Computed values

DFT-HSE06 predicts that tetragonal Ag1 Al1 Ga1 Ni1 (P4mm) has a volume of the unit cell (Z = 1) of 56.90 Å³.
HSE12s predicts that tetragonal Co1 Mo1 (P4/mmm) has a unit cell volume of 24.68 Å³ and a number of atoms in the cell of 2.
SevenNet-l3i5 (machine-learned potential) predicts that tetragonal Cu4 Ni1 Ru1 (P4/mmm) has a cell volume (6 atoms) of 71.81 Å³ and a volume per atom of 11.97 Å³.
r2SCAN+rVV10 predicts that tetragonal Bi1 Ca7 F16 Li1 Lu2 S4 (I4mm) has a volume of the conventional unit cell (Z = 2) of 907.1 Å³ and a volume per atom of 14.63 Å³.